PET-OMat-S (machine-learned potential) predicts that CoCuAl2 [Fm-3m, #225] has a cell volume per atom of 12.4 Å³/atom.
GGA-PBEsol predicts that AlB2-type MgB2 (-1.6% [0001] uniaxial strain) has a resistivity–mean free path product in the basal plane of 8.546 10⁻¹⁶ Ω m², a ρ × λ parallel to the c axis of 9.665 10⁻¹⁶ Ω m², an energy relative to the unstrained structure of 2.084 meV atom⁻¹ and an axial stress under uniaxial loading (tensile positive) of -4.650 GPa.